Crystal  Symmetry  Theory  Remark  Result
Sr3Ag4In7  C2/m  r2SCAN  -  cell volume (28 atoms) 712.9 Å³
AlSi3N5  P21/m, #11  r2SCAN  -  cell volume (72 atoms) 769.0 Å³
PtZn3  I4/mmm  HSE06  -  cell volume (8 atoms) 114.0 Å³; volume per atom 14.25 Å³
Ca4TeSF4  C2/m, #12  r2SCAN  -  cell volume (Z = 2) 393.9 Å³
TaSe2  Pnnm  PBE  -  cell volume (12 atoms) 257.8 Å³; volume per atom 21.48 Å³
Ba2PtNi3  R-3m, #166  PBEsol  -  cell volume (hexagonal axes) 323.8 Å³; number of formula units Z 3
Cs2MgSiTe4  P2/c, #13  r2SCAN+rVV10  -  cell volume (16 atoms) 652.5 Å³
TaBr2F2  Cmce, #64  r2SCAN+rVV10  -  cell volume 475.6 Å³; number of formula units Z 4; volume per atom 23.78 Å³
Ca2Ni3CuSnSi  P3m1, #156  LDA  -  cell volume 141.1 Å³; number of atoms in the cell 8; volume per atom 17.64 Å³
RuIrGa2  Fm-3m  LAK  -  cell volume (16 atoms) 225.4 Å³
Ni2AgSn4  R-3m, #166  PET-OMat-S (machine-learned potential)  -  cell volume (hexagonal axes) 430.8 Å³; number of atoms in the cell 21
Mg2BeB5  R-3m, #166  r2SCAN  -  cell volume (hexagonal axes) 426.2 Å³; number of formula units Z 6; volume per atom 8.880 Å³
UCo5Si3  P4/mmm, #123  r2SCAN  doubtful  cell volume (Z = 1) 116.0 Å³
BaGdO3  R-3c  MACE-MPA-0 (machine-learned potential)  -  cell volume (hexagonal axes) 512.6 Å³; number of formula units Z 6
Li4Ni5O10  C2/m, #12  r2SCAN  -  cell volume 332.1 Å³; number of atoms in the cell 38
linzhiite (FeSi2)  -  LDA  -  cell volume 36.14 Å³; number of atoms in the cell 3
Ba2MgC6O6N6  R-3  r2SCAN  -  cell volume (hexagonal axes) 716.3 Å³; number of atoms in the cell 63
SnBi2S2Te2  I-4m2, #119  PBE  -  cell volume (Z = 2) 427.1 Å³
Na2Ba2TeF4  Cmmm  r2SCAN  -  cell volume (18 atoms) 376.9 Å³; volume per atom 20.94 Å³
ZrNiCuAl  P-3m1, #164  BEEF-vdW  -  cell volume 122.7 Å³; number of formula units Z 2
TiNi3Pt  Cm, #8  r2SCAN+rVV10  -  cell volume (Z = 2) 122.3 Å³
Ti2NbMoC4  R-3m, #166  PBEsol  -  cell volume (hexagonal axes, Z = 3) 245.1 Å³
PbCl2  Fm-3m, #225  r2SCAN  -  cell volume 343.8 Å³; number of formula units Z 4
Hf4C3N  Pm-3m, #221  PET-OMAD-S (machine-learned potential)  -  cell volume (8 atoms) 96.10 Å³